Calculated properties

compound & space group & functional & result \\
\hline
litharge-type SnO & - & HSE06 & cell volume (Z = 2) 72.48 Å³; volume per atom 18.12 Å³ \\
Rb3ClBr2 & Immm & vdW-DF2 & cell volume (12 atoms) 490.5 Å³ \\
rhombohedral LaYO$_{3}$ & #167 & r2SCAN & cell volume (hexagonal axes, 30 atoms) 463.3 Å³; volume per atom 15.44 Å³ \\
rhombohedral TiFe$_{8}$Ru$_{2}$Si$_{9}$ & #166 & PBEsol & cell volume (hexagonal axes, 60 atoms) 651.0 Å³ \\
ZrMoS3Te & P3m1 & LDA & cell volume 122.3 Å³; number of formula units Z 1; volume per atom 20.39 Å³ \\
orthorhombic Y$_{2}$GeAs & #63 & r2SCAN & cell volume (Z = 4) 382.2 Å³; volume per atom 23.89 Å³ \\
monoclinic Y$_{2}$CuAl$_{3}$ & #8 & r2SCAN & cell volume 243.4 Å³; number of atoms in the cell 12 \\
orthorhombic BeSiN2 & Pna21 & PBE0 & cell volume 132.5 Å³; number of atoms in the cell 16 \\
orthorhombic Cd$_{5}$S$_{3}$SeTe & #44 & Stillinger-Weber (force field) & cell volume 541.1 Å³; number of formula units Z 2; volume per atom 27.05 Å³ \\
Ag4Ge2Te5S & Cm & r2SCAN & cell volume (24 atoms) 711.4 Å³; volume per atom 29.64 Å³ \\
orthorhombic BiSbSe$_{3}$ & #62 & r²SCAN+rVV10 & cell volume 567.8 Å³; number of formula units Z 4 \\
trigonal LiZrNTe & #156 & r²SCAN+rVV10 & cell volume 73.32 Å³; number of formula units Z 1 \\
hexagonal BaPt$_{5}$ & #191 & PBEsol & cell volume 113.4 Å³; number of atoms in the cell 6 \\
orthorhombic Li$_{8}$SnSiO$_{8}$ & #38 & r2SCAN & cell volume 348.0 Å³; number of atoms in the cell 36 \\
ZrTiTa2V4Ge4 & Pmm2 & MACE-MPA-0 (machine-learned potential) & cell volume 187.2 Å³; number of formula units Z 1 \\
cubic TaO & #221 & r2SCAN & cell volume (Z = 3) 74.54 Å³ \\